First-principles data

| Compound | Symmetry | Theory | Result |
|---|---|---|---|
| δ-Ni2Al3 | P-3m1 | DFT-PBE | D(E) averaged from about 0.2 eV below to about 0.2 eV above E_F 0.262 states/eV per atom |
| trirutile LiTaWO6 | - | DFT-r2SCAN | total (electronic + ionic) dielectric constant 40 |
| SrZr2SnS6 | Pmc21 | DFT-r2SCAN | theoretical smallest direct gap 1.09 eV |
| ScTaC2 | Fd-3m, cubic | DFT-r2SCAN | mass per unit volume 8.87 g/cm3; E_hull (compound itself excluded from the hull) -37 meV atom⁻¹; E_coh 7.63 eV atom⁻¹; electronic density of states at the Fermi level N(E_F) 0.13 per eV per atom |
| Sc(OH)2Br | P-3m1, trigonal | r²SCAN+rVV10 | total magnetic moment per atom 0.0 Bohr magnetons per atom |
| Li6BeO4 | Cmcm, orthorhombic | DFT-r2SCAN | Fröhlich electron–LO-phonon coupling constant α for the conduction band 2.29; Fröhlich polaron binding energy for electrons 231.5 meV; m_p* (large electron polaron) 1.195 m_0; large hole polaron binding energy 502.7 meV; optical dielectric constant entering the Fröhlich polaron model 2.74 |
| CsHgSbSe3 | Cc, monoclinic | r²SCAN+rVV10 | cell volume per atom 33 Å^3/atom |
| SrMg2As2 | I4/mmm, tetragonal | DFT-PBEsol | cell volume per atom 24 Å^3/atom |